Simulation summary

rhombohedral Cd₇S₅SeTe [R3m] (at 4.5 gigapascals) was studied in DFT (r2SCAN), where its D(E) averaged from about 0.4 eV below to about 0.4 eV above EF equals 0.086 states/eV per atom.

Within r2SCAN+SOC, Hg substituting for Zn (next to 2 Au, 6 Mg and 2 Zn) in Mg3Au2Zn4 [C2/m] (1 in 16) is found to have a D(E) averaged from about 0.4 eV below to about 0.4 eV above EF of 0.300 states/eV per atom.

Within PBEsol+SOC, hexagonal U₂Fe₃Si [P6₃/mmc] is found to have a D(E) averaged from about 0.4 eV below to about 0.4 eV above EF of 1.569 states/eV per atom.

Within DFT (LDA), a neutral native Ni interstitial (Niᵢ) in rhombohedral MgNi₆Ga₈ [R-3] (periodic cell with 30 atoms) is found to have a D(E) averaged from about 0.4 eV below to about 0.4 eV above EF of 0.361 states/eV per atom.

orthorhombic PbO₂ [Pnma] was studied in DFT (PBEsol), where its D(E) averaged from about 0.4 eV below to about 0.4 eV above EF equals 0.579 states/eV per atom.

Within DFT (r2SCAN), the neutral O interstitial (Oᵢ) in monoclinic Pd₂Cu₃ [C2/m] (periodic cell with 30 atoms) is found to have a D(E) averaged from about 0.4 eV below to about 0.4 eV above EF of 0.409 states/eV per atom.

Ba4SrCa2 [R-3m] was studied in DFT (PBEsol), where its D(E) averaged from about 0.4 eV below to about 0.4 eV above EF equals 1.365 states/eV per atom, its Hill shear modulus equals 6.94 GPa, its Young's modulus (Voigt–Reuss–Hill average) equals 17.34 GPa, its elastic stiffness coefficient c11 equals 24.80 GPa, its elastic stiffness coefficient c12 equals 6.23 GPa and its elastic stiffness coefficient c13 equals 3.07 GPa.

Within DFT (PBEsol), a neutral Ta-on-Ti antisite (TaTi) in tetragonal TiTaNbRu₃ [P4mm] (periodic cell with 24 atoms) is found to have a D(E) averaged from about 0.4 eV below to about 0.4 eV above EF of 0.780 states/eV per atom.

Within DFT (r2SCAN), Al4NP2As [Pmm2] is found to have a D(E) averaged from about 0.4 eV below to about 0.4 eV above EF of 0.021 states/eV per atom.

Within mBEEF, hexagonal Hf₂TiMnAl₃ [P6mm] (remark: doubtful) is found to have a D(E) averaged from about 0.4 eV below to about 0.4 eV above EF of 0.556 states/eV per atom, a spin polarisation near the Fermi level of 26.45 % and a largest local magnetic moment (spin contribution) of 3.436 μ_B.

hexagonal ordered Ta₀.₅Nb₀.₅C [P-6] was studied in SOGGA, where its D(E) averaged from about 0.4 eV below to about 0.4 eV above EF equals 0.508 states/eV per atom.

trigonal MnPt₂Ni₉ [P-3m1] was studied in DFT (PBEsol), where its D(E) averaged from about 0.4 eV below to about 0.4 eV above EF equals 1.334 states/eV per atom, its spin polarisation near the Fermi level equals -35.22 %, its Hill shear modulus equals 100.3 GPa, its Young's modulus (Voigt–Reuss–Hill average) equals 261.4 GPa, its highest zone-center phonon frequency of the computed cell equals 286.1 cm⁻¹ and its largest local magnetic moment (spin contribution) equals 3.374 μ_B.